crystal, symmetry, functional, remark, result
CsRbSn2O3, R-3m, DFT-LDA, -, "cell volume V (hexagonal axes, Z = 3) 492.2 Å³"
rhombohedral ScInGa₂O₆, R3, DFT (PBEsol), -, cell volume V (hexagonal axes) 324.0 Å³; number of formula units Z 3; volume per atom 10.80 Å³
rhombohedral InGa₂B₂P₅, R3m, r²SCAN+D3(BJ)-ATM, -, cell volume V (hexagonal axes) 526.8 Å³; number of atoms in the cell 30; volume per atom 17.56 Å³
Sr2STe, P4/nmm, DFT (PBEsol), -, cell volume V 281.5 Å³; number of formula units Z 2
tetragonal Au₂AlAsSe₄, I-4, DFT (PBEsol), -, cell volume V (16 atoms) 405.1 Å³
monoclinic Zn₂PdPt₃Si₄, C2, r²SCAN+SOC, -, cell volume V (20 atoms) 320.3 Å³
K2PbGeCl6, R3, r²SCAN+rVV10, -, "cell volume V (hexagonal axes, 30 atoms) 906.3 Å³"
hexagonal Y₃RhAg₂Ga₃, P-62m, MACE-MPA-0 (machine-learned potential), -, cell volume V (Z = 1) 188.7 Å³
monoclinic AgVTe₃O₁₂, P2, PBE+U, -, cell volume V 230.4 Å³; number of atoms in the cell 17
rhombohedral Bi₂SeTe₂, R3m, PBE+D3(BJ), -, "cell volume V (hexagonal axes, 15 atoms) 474.6 Å³"
monoclinic Na₂CaHfO₄, C2/m, hybrid DFT (HSE06), -, cell volume V 206.1 Å³; number of formula units Z 2
KNb4O6, P4/mmm, DFT (r2SCAN), -, cell volume V (Z = 1) 141.9 Å³
CO2, Pa-3, rVV10, doubtful: two programs disagree under rVV10, cell volume V 166.9 Å³; number of formula units Z 4
orthorhombic CuAl₂AsSe₂, F222, PET-OMat-S (machine-learned potential), -, cell volume V 542.8 Å³; number of formula units Z 4
Mg2Ni3Ga, R-3m, DFT (PBEsol), -, cell volume V (hexagonal axes) 242.0 Å³; number of formula units Z 3; volume per atom 13.45 Å³
InTaO3, C2/m, DFT (PBEsol), -, cell volume V (40 atoms) 651.9 Å³